Q: What does r2SCAN+U give for rhombohedral Tl3VF6 (R-3m)?
A: The effective mass of conduction electrons within the a–b plane is 22 m0 and the c-axis electron effective mass is 18 m0.